Computed values

Within DFT (r2SCAN), NaEuPd₂Sn₄ (No. 38) is found to have an electrons per atom (filled shells, Eu 5d) of 1.8, a band centre from the Fermi level (filled shells, Eu 5d) of -3.25 eV, an electrons per atom (filled shells, Eu 4f) of 6.9, a band centre from the Fermi level (filled shells, Eu 4f) of -0.37 eV, an electrons per atom (filled shells, Pd 4d) of 9.3 and a band centre from the Fermi level (filled shells, Pd 4d) of -3.43 eV.

Within DFT-PBEsol, perovskite ZnGeO₃ (No. 62) is found to have a formation energy of -1.60 eV/atom.

NbFe₄Ru (No. 216) was studied in DFT (r2SCAN), where its magnetic moment equals 1.86 μB/atom.

Within DFT (r2SCAN), WSiO₅ (No. 15) is found to have a mean Bader basin volume (W) of 8.5 Å³, a mean Bader basin volume (Si) of 2.8 Å³ and a mean Bader basin volume (O) of 15.4 Å³.

Within DFT (r2SCAN), LaNi₂PtB (No. 74) is found to have a states at the Fermi level of 0.51 per eV per atom.

Within DFT (r2SCAN), CuAu₅Al₄ (No. 71) is found to have a field gradient Vzz (Cu) of -1.48 ×10²¹ V/m², a quadrupole coupling size (Cu) of 7.89 MHz and a highest NQR line (Cu) of 4.06 MHz.

Within DFT (r2SCAN), K2LiTaO4 (I-4) is found to have an electron density of states mass of 0.59 m_e, an effective density of conduction states at 300 K of 1.1e+19 per cm³, a distance to the next conduction band of 1.51 eV, a hole mass of 13 m_e, a hole density of states mass of 29 m_e and an effective density of valence states at 300 K of 3.9e+21 per cm³.

Within DFT (r2SCAN), magnesite (MgCO3) (R-3c) is found to have a static dielectric constant of 6.5. In the lab, it shows a static permittivity of 8.1 (291 K, at 0.2 MHz).

Ba₂TiMnSe₆ (No. 164) (+2.25% equibiaxial strain in (0001), other strain components zero) was studied in DFT (r2SCAN) (remark: not the ground state), where its mean distance to the nearest neighbour equals 2.715 Å, its shortest distance from Ti to its first shell of neighbours equals 2.562 Å and its longest distance from Ti to its first shell of neighbours equals 2.562 Å.

a-Se₀.₅₂As₀.₃₅Ge₀.₁₃ was studied in r2SCAN+rVV10 (remark: a learned potential made the glass), where its mean Born charge (As) equals 0.92 e, its mean Born charge (Ge) equals 2.37 e and its mean Born charge (Se) equals -1.21 e.

PtCu (No. 129) was studied in DFT (r2SCAN), where its density equals 15.97 g/cm³, its mean distance to the nearest neighbour equals 2.550 Å, its lattice constant a equals 2.758 Å, its lattice constant c equals 7.070 Å and its mean distance from the Pt site to its 12 nearest neighbours equals 2.733 Å. When PtCu (hongshiite, R-3m) is measured, the density is 15.75 g/cm³.

I4/mcm W5Si3(101) on Fd-3m HfW2(111) was studied in r2SCAN+rVV10, where its work of separation equals 5.90 J/m², its shortest distance across equals 2.52 Å and its contact potential equals -0.74 eV.

Within evGW0@r2SCAN, HfZr₂TiO₈ (No. 6) is found to have a calculated smallest direct gap of 6.232 eV.

Within r2SCAN+rVV10, C₁₄H₈N₂O₆U (No. 2) is found to have an elastic constant (C44) of 41.2 GPa, an elastic constant (C55) of 30.7 GPa, an elastic constant (C66) of 19.0 GPa, an elastic constant (C14) of 20.9 GPa, an elastic constant (C15) of -19.2 GPa and an elastic constant (C16) of -16.1 GPa.

Within SG4, ScAlSi (No. 189) is found to have a formation energy of -0.63 eV/atom.

Within r2SCAN+rVV10, LiTlAg₂Br₆ (No. 146) is found to have a field gradient Vzz (Li) of 0.009 ×10²¹ V/m², a field gradient's asymmetry (Li) of 0.00, a quadrupole coupling size (Li) of 0.0091 MHz, a highest NQR line (Li) of 0.0045 MHz, a field gradient Vzz (Tl) of 0.75 ×10²¹ V/m² and a field gradient's asymmetry (Tl) of 0.00.

Within DFT (r2SCAN), BaPd2Ge2 (P4/nmm) is found to have a formation energy of -0.67 eV/atom.

EuAg₂Zn₃ (No. 191) was studied in DFT (r2SCAN), where its colour CIELAB (L*) equals 85, its colour CIELAB (a*) equals 0.00, its colour CIELAB (b*) equals 7 and its colour CIELAB (C*) equals 7.

TlVF8 (Amm2) was studied in G0W0+BSE, where its binding energy of the lowest direct exciton equals 2.434 eV and its energy of the lowest bright exciton equals 3.600 eV.

Within GW (G0W0@r2SCAN), ZnBe₃Se₄ (No. 215) is found to have a calculated band gap of 4.22 eV.

ScAu (No. 221) was studied in DFT (r2SCAN), where its elastic constant (C11) equals 154 GPa, its elastic constant (C12) equals 98.1 GPa and its elastic constant (C44) equals 54.7 GPa.

Within DFT (r2SCAN), MgPd₂Sn (No. 225) is found to have a mean Bader charge (Mg) of 1.62 e, a mean Bader charge (Pd) of -0.97 e and a mean Bader charge (Sn) of 0.32 e.

Ti₂AuZn (No. 123) was studied in DFT (r2SCAN), where its plasma frequency equals 4.89 eV, its rms Fermi velocity equals 5.02 ×10⁵ m/s, its resistivity times mean free path equals 10.9 ×10⁻¹⁶ Ω m², its lowest plasma frequency equals 4.26 eV, its highest plasma frequency equals 5.18 eV and its resistivity times mean free path along best axis equals 9.52 ×10⁻¹⁶ Ω m².

Ca₃RuO₆ (No. 148) (evaluated at temperature T = 300 K) was studied in DFT (r2SCAN) (remark: metallic, and in good metals electrons carry most of the heat; the lattice part leaves out scattering by electrons, so may be too high), where its lattice thermal conductivity (a) equals 6.8 W/(m K), its lattice thermal conductivity (b) equals 6.8 W/(m K) and its lattice thermal conductivity (c) equals 5.6 W/(m K).